Computed values

Cr$_{2}$Se$_{6}$U (space group C2/m)
functional: r²SCAN+rVV10
μ$_{0M}$: 0.33 T

CuN$_{2}$O$_{6}$ (space group P-1)
functional: r²SCAN+U+rVV10
μ$_{0M}$: 0.12 T

CuNiPt$_{4}$ (space group P4/mmm)
functional: DFT (r2SCAN)
μ$_{0M}$: 0.27 T
spin polarization at the Fermi level: -23 %

GdNaO$_{8}$W$_{2}$ (space group I-4)
functional: DFT (r2SCAN)
μ$_{0M}$: 0.53 T

Fe$_{5}$Ga$_{7}$Y (space group Imm2)
functional: DFT (r2SCAN)
μ$_{0M}$: 0.71 T
spin polarization at the Fermi level: -29 %

AmO$_{4}$Rb$_{4}$ (space group C2/m)
functional: DFT (r2SCAN)
μ$_{0M}$: 0.30 T
spin polarization at the Fermi level: 79 %

LaRhSbO6 (space group P312)
functional: DFT (r2SCAN)
μ$_{0M}$: 0.094 T

Ru4RhGa5 (space group P4/mmm)
functional: DFT (r2SCAN)
μ$_{0M}$: 0.036 T
spin polarization at the Fermi level: -4 %

MoO$_{3}$Y (space group Pnma)
functional: r²SCAN+U
μ$_{0M}$: 0.00 T
lowest energy among non-FM spin configurations, referenced to FM: -59 meV per magnetic atom

Br$_{3}$Ti (space group P-1)
functional: r²SCAN+U+rVV10
μ$_{0M}$: 0.10 T

Cl$_{12}$CuMg$_{5}$ (space group C2/m)
functional: r²SCAN+rVV10
μ$_{0M}$: 0.030 T

Fe$_{4}$GaZr (space group F-43m)
functional: DFT (r2SCAN)
μ$_{0M}$: 1.13 T
spin polarization at the Fermi level: -35 %